Calculated properties

suredaite (SnPbS3) (at 600 K) was studied in r2SCAN+rVV10, where its phononic part of the thermal conductivity equals 0.92 W/mK, its phonon thermal conductivity of the isotopically pure crystal equals 0.93 W/mK, its lattice thermal conductivity at a crystallite size of 100 nm equals 0.79 W/mK, its lattice thermal diffusivity (D_lat) equals 0.53 mm²/s, its heat capacity at constant volume (Cv) equals 1.73 MJ/(m³ K) and its heat-capacity-weighted anharmonic phonon linewidth as a percentage of frequency equals 6.0. Within r2SCAN meta-GGA, Rh5CoMo2 in Amm2 is found to have a maximum ρλ over the transport axes of 22.0 ×10⁻¹⁶ Ω m². the C14 Laves phase EuMg2 (10-10) surface (5.4 Å film) was studied in r2SCAN meta-GGA, where its calculated bandgap equals 0.00 eV. Within DD-RSH-CAM, O vacancy in Ba2Y(CO3)2F3 in Pbcn (site 8d at 0.2 0.12 0.86) (remark: further charges may be stable) is found to have an ε(2+/1+) − Ev of 4.35 eV, an Ec − ε(2+/1+) of 5.78 eV, an ε(1+/0) − Ev of 4.93 eV, an Ec − ε(1+/0) of 5.20 eV, an ε(0/1−) − Ev of 8.46 eV and an Ec − ε(0/1−) of 1.67 eV. Within r2SCAN+rVV10 with HSE06 band edges, a tellurium-on-oxygen antisite defect (Te_O) in ZrOTe in P4/nmm (in the growth that favours it most) (remark: further charges may be stable) is found to have a formation energy with the Fermi level at midgap of 5.54 eV. Within GGA-PBEsol, GaLi3 in Fm-3m is found to have a wavenumber of the lowest-lying optical phonon at the Brillouin zone centre (negative if imaginary) of 207.1 cm-1. Within r2SCAN with spin–orbit coupling, GeP2Se6 in R3 (remark: The undoped crystal's own electrons and holes change the coefficient by 10 μV/K or more up to 10¹⁸ per cm³ at 600 K and up to 10²⁰ at 900 K, and the second set's often at heavier doping and lower temperature too. Those values, of which some even have their sign reversed, hang on the gap, and on giving electrons and holes the same relaxation time. r2SCAN usually makes a gap too narrow. HSE06 gives these bands a gap of 1.01 eV) is found to have an intrinsic electrical conductivity in the a direction divided by the relaxation time at 600 K of 0.038 ×10¹⁸ per Ω m s, an intrinsic electrical conductivity in the a direction divided by the relaxation time at 900 K of 0.39 ×10¹⁸ per Ω m s, an undoped conductivity σ along lattice vector c divided by scattering time τ at 600 K of 0.021 ×10¹⁸ per Ω m s and an undoped conductivity σ along lattice vector c divided by scattering time τ at 900 K of 0.21 ×10¹⁸ per Ω m s. C20H28MgNa2O26 in C2/m was studied in r2SCAN+rVV10, where its formation energy per atom equals -0.96 eV atom⁻¹. UMnTlS3 in Cmcm was studied in r2SCAN meta-GGA, where its NN Mn–S separation equals 2.36 Å, its NN U–S separation equals 2.78 Å and its NN Tl–S separation equals 3.32 Å. Within r2SCAN meta-GGA, KH3PO3F in P2_1/c is found to have a bulk/shear modulus ratio of 1.96, a longitudinal elastic wave velocity (vl) of 3.54 km s⁻¹, a transverse sound velocity of 1.95 km s⁻¹, a Debye-averaged speed of sound of 2.17 km s⁻¹, a Debye temperature θD of 280 K and a κL,min of 0.78 W/mK. Ga4IrCa in Cmcm was studied in r2SCAN meta-GGA, where its average partial charge on calcium by Bader partitioning equals 1.36 e, its average partial charge on iridium by Bader partitioning equals -1.52 e and its average partial charge on gallium by Bader partitioning equals 0.04 e. ZnZr3O in Cmcm was studied in r2SCAN meta-GGA, where its shear modulus equals 81.3 GPa, its elastic modulus equals 205 GPa, its Poisson ratio equals 0.26, its volumetric mass density equals 6.96 g cm⁻³, its inverse volume compressibility equals 143 GPa and its elastic anisotropy (universal index) equals 0.32. LaAu2(SO4)4 in C2/m was studied in r2SCAN shifted to the HSE06 gap, where its index of refraction at 13° to the a-axis for a wavelength of 589 nm equals 1.69, its 589 nm refractive index for polarization 32° off the c-axis equals 1.94 and its refractive index nb at 589 nm equals 2.12. Within DFT-LDA, D022 TaPt3 in I4/mmm is found to have an electronic density of states near the Fermi level (within about 0.2 eV) of 0.389 states/eV per atom and an average electron speed at the Fermi level of 5.366 10⁵ m/s. Interstitial selenium (Se_i) in SiSe2 (silicon diselenide) in P2_1/c (in the growth that favours it most) was studied in r2SCAN+rVV10 with HSE06 band edges, where its defect formation energy at the valence band maximum (q = +2) equals 0.55 eV, its defect formation energy at the valence band maximum (q = +1) equals 0.46 eV, its defect formation energy at the valence band maximum (q = 0) equals 0.79 eV, its defect formation energy at the valence band maximum (q = -1) equals 3.48 eV and its defect formation energy at the valence band maximum (q = -2) equals 6.29 eV. Within r2SCAN meta-GGA, ReAuSr2O6 in P2_1/c is found to have a net magnetization of 0.00 μB per atom. Within DFT-LDA, Nb3Te2 in I4/mmm (remark: doubtful: it includes the strain energy of another functional's geometry) is found to have a formation energy per atom of -0.34 eV atom⁻¹. A neutral phosphorus-on-platinum antisite defect (P_Pt) (site 3 of 3) in In2Pt8P in P4/mmm (33-atom cell, from the pure elements) was studied in mBEEF (remark: doubtful: it includes the strain energy of another functional's geometry), where its formation enthalpy equals 1.66 eV. Within r2SCAN+rVV10, AlIn3Sb4 in P-43m is found to have an E_hull of 6 meV/atom, an E_coh of 3.06 eV atom⁻¹, a volumetric mass density of 5.37 g cm⁻³ and a formation energy E_f calculated with spin–orbit coupling (SOC) of -0.206 eV atom⁻¹. V2CrNa2Se6 in C2/m was studied in r2SCAN meta-GGA, where its average Bader volume of Na equals 9.7 Å³, its average Bader volume of Cr equals 10.5 Å³, its average Bader volume of V equals 10.4 Å³ and its average Bader volume of Se equals 31.7 Å³. Within HSE06 hybrid DFT, HgPd5S in P4/mmm is found to have a calculated bandgap of 0.00 eV. Zr3C2N in C2/c was studied in r2SCAN meta-GGA, where its 400–700 nm absorption cross section per volume of a sphere in water in the small-particle limit equals 13 μm²/μm³ and its 700–1350 nm absorption cross section per volume of a sphere in water in the small-particle limit equals 16 μm²/μm³. Interstitial H in Ba2MgBiSb in Cmc21 was studied in HSE06 hybrid DFT, where its ε(1+/1−) − Ev equals 0.46 eV and its Ec − ε(1+/1−) equals 0.73 eV. Within r2SCAN+U, CeRbSi2O6 in C2/c is found to have an E_hull of 41 meV/atom and a volumetric mass density of 4.34 g cm⁻³.